Calculated properties

Calculations on vacancy-ordered double perovskite cesium hexachloroplumbate(IV) with GW (G0W0 from PBE) yield a theoretical Eg of 3.08 eV.

With DFT (r2SCAN), we obtain for As2BaCdK2 (space group No. 26) a magnetization M of 0.00 μB/atom.

Calculations on Al3Nb2Pd (space group No. 194) with r2SCAN+rVV10, from the optical spectrum yield a free-carrier plasma frequency ωp of 2.96 eV.

With DFT (PBEsol), we obtain for MgNi3Si (space group No. 221) (remark: without LO-TO splitting) a highest optical phonon frequency at Γ of 551 cm⁻¹.